According to PBEsol+DMFT, InO$_2$Pd [R-3m] has a γ of 2.224 mJ/(mol K²). According to PBEsol+DMFT, Co$_4$Cu$_3$ [I4/mmm] (fixed Co$_4$Pt$_3$ cell) has a γ of 187.46 mJ/(mol K²). At the PBEsol+DMFT level, As$_2$FeNiZr$_4$ [Pm] shows a γ of 16.792 mJ/(mol K²). At the PBEsol+DMFT level, the (10-10) hexagonal Ni$_3$Sn surface (4.5 Å thick film) shows a γ of 18.456 mJ/(mol K²). At the PBEsol+DMFT level, Al$_6$NbV [P4/mmm] shows a γ of 4.448 mJ/(mol K²). At the PBEsol+DMFT level, Al$_2$Co$_2$Cu [R3m] shows a γ of 18.940 mJ/(mol K²). According to PBEsol+DMFT, AsCo$_2$InP [Fmm2] has a γ of 8.470 mJ/(mol K²). According to PBEsol+DMFT, Cu$_4$Pd [P4$_2$/m] has a γ of 4.095 mJ/(mol K²). According to PBEsol+DMFT, K2Na2CuPdS4 [Cm] has a γ of 7.45 mJ/(mol K²). According to PBEsol+DMFT, Fe5CoNi [R3m] (+4.5% biaxial strain in the (10-10) plane) has a γ of 107.31 mJ/(mol K²). At the PBEsol+DMFT level, SnTi$_2$Zn$_2$ [Cmmm] shows a γ of 12.490 mJ/(mol K²). According to PBEsol+DMFT, O$_6$Pt$_3$Tc [Cmmm] (+3% (010) biaxial strain, out-of-plane dimension fixed) has a γ of 7.19 mJ/(mol K²). According to PBEsol+DMFT, Ti5CrN6 [C2/m] (remark: not the ground state) has a γ of 32.81 mJ/(mol K²). At the PBEsol+DMFT level, CoGe$_2$Ni$_3$ [P3m1] shows a γ of 14.868 mJ/(mol K²). According to PBEsol+DMFT, Os$_3$RuTa$_{12}$ [I4/mmm] has a γ of 15.31 mJ/(mol K²). At the PBEsol+DMFT level, Sc3CoIn2 [P4/mmm] shows a γ of 15.996 mJ/(mol K²). According to PBEsol+DMFT, BCP$_2$Ru$_4$Y$_2$ [C2/m] has a γ of 12.53 mJ/(mol K²). At the PBEsol+DMFT level, GaLaPt$_2$Ti [I-4m2] shows a γ of 9.560 mJ/(mol K²). According to PBEsol+DMFT, Al$_2$Co$_4$MoTa [P4/mmm] (+0.75% equibiaxial strain in (001)) has a γ of 60.712 mJ/(mol K²). At the PBEsol+DMFT level, Ca2Fe2N3 [C2/m] (-0.8% uniaxial strain along [010]) shows a γ of 24.836 mJ/(mol K²). At the PBEsol+DMFT level, Cu$_4$Ni$_4$Pd [I4/mmm] shows a γ of 51.228 mJ/(mol K²). According to PBEsol+DMFT, the (10-10) surface of La3Rh2NiSn3 [P-62m] (12.9 Å film) has a γ of 13.761 mJ/(mol K²). At the PBEsol+DMFT level, Al$_5$CoGd [P4/mmm] shows a γ of 4.585 mJ/(mol K²). At the PBEsol+DMFT level, Pd$_5$Ta [Cmmm] (+1.6% equibiaxial strain in (010)) shows a γ of 6.744 mJ/(mol K²). At the PBEsol+DMFT level, TiPt5P [P4/mmm] shows a γ of 11.067 mJ/(mol K²). At the PBEsol+DMFT level, BaMgNi$_5$P$_2$ [P4/mmm] (-0.5% strain applied along the [110] axis) shows a γ of 19.071 mJ/(mol K²). According to PBEsol+DMFT, B$_2$CLaRh$_2$ [I4/mmm] has a γ of 4.680 mJ/(mol K²). According to PBEsol+DMFT, Co$_2$Cu$_7$ [P-31m] has a γ of 68.463 mJ/(mol K²). At the PBEsol+DMFT level, B$_2$BaRh$_3$ [P6/mmm] (-1% equibiaxial strain in (0001)) shows a γ of 4.710 mJ/(mol K²). According to PBEsol+DMFT, a film, in (100) orientation, of Ni$_5$Pt$_4$ (roughly 8 Å in thickness, corresponding to a {110} face of the cubic parent) has a γ of 93.78 mJ/(mol K²). At the PBEsol+DMFT level, the (111) surface of RhIn2 [Fm-3m] (7.2 Å film) shows a γ of 7.929 mJ/(mol K²). According to PBEsol+DMFT, the (010) Ga$_2$PdY surface [Cmcm] (15.0 Å thick film) has a γ of 4.892 mJ/(mol K²).